DFT (r2SCAN) run on L12 NbRu3 finished: scattering efficiency of the strongest Raman line = 0 ×10⁻⁹ per cm per sr, summed Raman efficiency ΣS_i (all peaks) = 0 ×10⁻⁹ per cm per sr
DFT (r2SCAN) run on L12 hafnium trialuminide finished: scattering efficiency of the strongest Raman line = 0 ×10⁻⁹ per cm per sr, summed Raman efficiency ΣS_i (all peaks) = 0 ×10⁻⁹ per cm per sr